| Compound | Space group | System | Method | Theoretical band gap [eV] |
|---|---|---|---|---|
| Ta2WVTe8 | P3m1 | -1.6% biaxial strain in the (0001) plane | DFT-HSE06 | 0.00 |
| CuNi2AuIn2 | Cmmm | +3% uniaxial strain along [001], other dimensions held | DFT-PBEsol | 0.00 |
| C18H12Br4 | P-1 | at 4 GPa | r2SCAN+D4 | 1.22 |
| KZnP | P-6m2 | - | DFT-HSE06 | 1.51 |